Computed values

Q: What does r2SCAN+U give for iron(II) metasilicate orthopyroxene?
A: The cell volume V (Z = 16) is 883.2 Å³.

Q: What does SCAN give for tantalum hafnium boride (Ta$_{2}$HfB$_{6}$) (space group P6/mmm, hexagonal)?
A: The cell volume V is 83.18 Å³ and the number of atoms in the cell is 9.

Task: estimate the r2SCAN result for intermetallic Ti$_{3}$ReRh$_{2}$ (space group P4/mmm, tetragonal).
Answer: cell volume V 89.22 Å³, number of formula units Z 1 and volume per atom 14.87 Å³

Task: estimate the PET-MAD-S 1.6 (machine-learned potential) result for VH (space group Cccm).
Answer: cell volume V 63.13 Å³, number of atoms in the cell 8 and volume per atom 7.891 Å³

Q: What does r2SCAN give for Nb$_{4}$Mn$_{4}$Ni$_{4}$AlGa$_{3}$ (space group P-43m, cubic)?
A: The cell volume V is 210.3 Å³ and the number of atoms in the cell is 16.

Q: What does r2SCAN give for lanthanum zinc germanide (La$_{2}$Zn$_{2}$Ge) (space group C2/m, monoclinic)?
A: The cell volume V (20 atoms) is 475.8 Å³.

Task: estimate the SevenNet-0+D3(BJ) (machine-learned potential) result for vanadium(V) oxide arsenate (space group P4/nmm, tetragonal).
Answer: cell volume V (Z = 2) 181.3 Å³

Q: What does r2SCAN+rVV10 give for CH$_{3}$N$_{2}$ORb (space group Pbca, orthorhombic)?
A: The cell volume V (Z = 8) is 715.5 Å³.

Q: What does r2SCAN+rVV10 give for IrPdPt (space group P4/nmm)?
A: The cell volume V (6 atoms) is 87.72 Å³ and the volume per atom is 14.62 Å³.

Q: What does PBEsol give for RbNaZnO2 (space group C2/c)?
A: The cell volume V (Z = 4) is 313.8 Å³ and the volume per atom is 15.69 Å³.

Q: What does r2SCAN give for face-centered cubic gold?
A: The cell volume V (4 atoms) is 70.36 Å³.

Task: estimate the r2SCAN result for CuAu-ordered GaAlAs2 (space group P-4m2).
Answer: cell volume V 91.28 Å³ and number of atoms in the cell 4

Task: estimate the r2SCAN+rVV10 result for NbV$_{3}$O$_{4}$(AsO$_{4}$)$_{4}$ (space group P4, tetragonal).
Answer: cell volume V (Z = 1) 324.0 Å³ and volume per atom 11.57 Å³

Task: estimate the AM05 result for intermetallic La$_{3}$Sn (space group I4/mmm, tetragonal).
Answer: cell volume V 243.0 Å³ and number of atoms in the cell 8

Task: estimate the MACE-MPA-0 (machine-learned potential) result for vanadium iridium nitride (V$_{3}$IrN) (space group Pm-3m, cubic).
Answer: cell volume V (Z = 1) 60.33 Å³

Q: What does PBEsol give for rhombohedral Ca2CdSO6 (space group #148)?
A: The cell volume V (hexagonal axes) is 332.0 Å³ and the number of atoms in the cell is 30.